- Au2PbP2 [Cmcm]: r²SCAN DOS at the Fermi level 0.34 per eV per atom
- Mn2YSi3 [Cmcm, #63]: r²SCAN DOS at the Fermi level 0.33 per eV per atom
- Rh8Eu3B6 [Fmmm, #69]: r²SCAN DOS at the Fermi level 0.53 per eV per atom
- NbRhTe5 [Cmcm]: r²SCAN+rVV10 DOS at the Fermi level 0.39 per eV per atom
- AuIr2Y3 [P4/mmm, #123]: r²SCAN DOS at the Fermi level 0.42 per eV per atom
- Ga2PtTi2 [P4/mbm, #127]: r²SCAN DOS at the Fermi level 0.53 per eV per atom
- NbNiIr2 [P4/mmm]: r²SCAN DOS at the Fermi level 0.37 per eV per atom
- AlZn2Rh5 [I4/mmm, #139]: r²SCAN DOS at the Fermi level 0.66 per eV per atom